Calculated properties

GeSn5O6 [P4mm, no. 99]; rev-vdW-DF2; unit cell volume (Z = 1): 207.7 Å³
C34H26 [P-1]; r²SCAN+rVV10; unit cell volume (60 atoms): 588.6 Å³
HfTiPt3Ni3 [Fmmm]; MACE-MPA-0 (machine-learned potential); unit cell volume (64 atoms): 907.0 Å³
Sr2SnO3Se [Ama2, no. 40]; PBEsol; unit cell volume (28 atoms): 565.6 Å³